DFT results

According to DFT (r2SCAN), AuNbHf [#129] has a distance to the convex hull of 9 meV per atom, an atomization energy per atom of 5.79 eV atom⁻¹, a N(E_F) of 0.76 per eV per atom, a γ_bare of 5.40 mJ/(mol K²), a density of 13.74 g/cc and a heat of formation with spin-orbit effects included of -0.397 eV atom⁻¹.
According to DFT (r2SCAN), Ba3EuTa2O9 [P-3m1] has a distance to the convex hull of 0.0 meV per atom, an atomization energy per atom of 6.60 eV atom⁻¹, a N(E_F) of 0.22 per eV per atom, a γ_bare of 7.7 mJ/(mol K²), a density of 7.75 g/cc and a heat of formation with spin-orbit effects included of -3.280 eV atom⁻¹.
At the DFT (r2SCAN) level, Ba3Ag2Al9 [Immm] shows a distance to the convex hull of 116 meV per atom, an atomization energy per atom of 3.33 eV atom⁻¹, a N(E_F) of 0.29 per eV per atom, a γ_bare of 9.4 mJ/(mol K²) and a density of 4.38 g/cc.
According to r²SCAN+rVV10, PuLiRb₂Br₅ [#36] has a distance to the convex hull of 14 meV per atom, an atomization energy per atom of 3.47 eV atom⁻¹, a N(E_F) of 0.07 per eV per atom, a γ_bare of 1.44 mJ/(mol K²), a density of 4.62 g/cc and a heat of formation with spin-orbit effects included of -1.833 eV atom⁻¹.
According to DFT (r2SCAN), InRu₂Y₂ [#71] has a distance to the convex hull of 25 meV per atom, an atomization energy per atom of 5.08 eV atom⁻¹, a N(E_F) of 0.68 per eV per atom, a γ_bare of 7.95 mJ/(mol K²) and a density of 7.67 g/cc.
According to DFT (r2SCAN), Co₂Fe [#12] has a distance to the convex hull of 38 meV per atom, an atomization energy per atom of 4.81 eV atom⁻¹, a N(E_F) of 0.67 per eV per atom, a γ_bare of 4.77 mJ/(mol K²) and a density of 8.55 g/cc.
According to DFT (r2SCAN), Al₃ZnPt₄Ca₂ [#115] has a distance to the convex hull of 7 meV per atom, an atomization energy per atom of 4.94 eV atom⁻¹, a N(E_F) of 0.36 per eV per atom, a γ_bare of 8.6 mJ/(mol K²), a density of 9.07 g/cc and a heat of formation with spin-orbit effects included of -1.007 eV atom⁻¹.
At the DFT (r2SCAN) level, MoScGe [#129] shows a distance to the convex hull of 52 meV per atom, an atomization energy per atom of 5.07 eV atom⁻¹, a N(E_F) of 0.73 per eV per atom, a γ_bare of 5.19 mJ/(mol K²) and a density of 6.69 g/cc.
According to r²SCAN+rVV10, AuGe₂S₂ [#12] has a distance to the convex hull of 54 meV per atom, an atomization energy per atom of 3.80 eV atom⁻¹, a N(E_F) of 0.28 per eV per atom, a γ_bare of 3.25 mJ/(mol K²), a density of 6.42 g/cc and a heat of formation with spin-orbit effects included of -0.188 eV atom⁻¹.
According to DFT (r2SCAN), Nb5Ge [Cmmm] has a distance to the convex hull of 67 meV per atom, an atomization energy per atom of 6.20 eV atom⁻¹, a N(E_F) of 0.70 per eV per atom, a γ_bare of 9.96 mJ/(mol K²) and a density of 8.51 g/cc.
At the DFT (r2SCAN) level, Al₆ZrSc₅ [#71] shows a distance to the convex hull of 39 meV per atom, an atomization energy per atom of 4.40 eV atom⁻¹, a N(E_F) of 0.46 per eV per atom, a γ_bare of 13.0 mJ/(mol K²) and a density of 3.46 g/cc.
According to DFT (r2SCAN), Pt₂TiScCa [#119] has a distance to the convex hull of 57 meV per atom, an atomization energy per atom of 5.39 eV atom⁻¹, a N(E_F) of 0.88 per eV per atom, a γ_bare of 10.35 mJ/(mol K²), a density of 8.19 g/cc and a heat of formation with spin-orbit effects included of -0.955 eV atom⁻¹.